Calculated properties

[r2SCAN] Ti3O3N2 [Cmcm]: average static dielectric constant = 36.3, mean energy ⟨ħω⟩ of the polar phonon modes = 91 meV, mean phonon energy = 51 meV